DFT (r2SCAN) gives Ba2Mg3ZnGe4 (P-4m2) a shortest Mg–Ge distance of 2.69 Å, a shortest Zn–Ge distance of 2.73 Å and a shortest Ba–Ge distance of 3.51 Å.

r2SCAN+U predicts that CaNiO6Ti2 (C2/c) has a shortest Ti–O distance of 1.79 Å, a shortest Ni–O distance of 2.05 Å and a shortest Ca–O distance of 2.39 Å.

DFT (r2SCAN) predicts that CoNi (Pnma) has a NN Co–Co separation of 2.44 Å and a NN Ni–Ni separation of 2.44 Å.

r2SCAN+rVV10 gives Br7NpTl3 (Cm) a shortest Np–Br distance of 2.77 Å and a shortest Tl–Br distance of 3.19 Å.

r2SCAN+rVV10 predicts that Cs2Sn3Se7 (C2/c) has a shortest Sn–Se distance of 2.53 Å and a shortest Cs–Se distance of 3.63 Å.

r2SCAN+rVV10 predicts that La2CoN (Immm) has a shortest Co–N distance of 1.83 Å and a shortest La–N distance of 2.52 Å.

r2SCAN+rVV10 gives Fr4PoSe (P4/mmm) a shortest Fr–Se distance of 3.74 Å and a shortest Fr–Po distance of 3.92 Å.

r2SCAN+rVV10 gives CeCsSeTe (P-3m1) a shortest Ce–Se distance of 3.03 Å, a shortest Ce–Te distance of 3.19 Å and a shortest Cs–Se distance of 3.64 Å.

DFT (r2SCAN) gives Ni2Pd2Zn3 (R-3m) a NN Zn–Zn separation of 2.43 Å, a shortest Ni–Zn distance of 2.49 Å and a shortest Pd–Zn distance of 2.55 Å.

DFT (r2SCAN) predicts that Hf2IrPd (Cmcm) has a shortest Hf–Ir distance of 2.65 Å and a shortest Hf–Pd distance of 2.78 Å.

r2SCAN+rVV10 predicts that As4PaPu2Th (P2/m) has a shortest Pa–As distance of 2.89 Å, a shortest Pu–As distance of 2.92 Å and a shortest Th–As distance of 2.96 Å.

DFT (r2SCAN) predicts that BaCe2CuS5 (I4/mcm) has a shortest Cu–S distance of 2.28 Å, a shortest Ce–S distance of 2.75 Å and a shortest Ba–S distance of 3.35 Å.